CuAgBi (P63mc) by vdW-DF3-opt2 -> volume 21.0 Å³ per atom
BaRuB (P4/nmm) by LDA -> volume 24.6 Å³ per atom
WTiSe3Te (P-3m1) by rev-vdW-DF2 -> volume 22.4 Å³ per atom
HfVSi (P4/nmm) by r²SCAN -> volume 15.9 Å³ per atom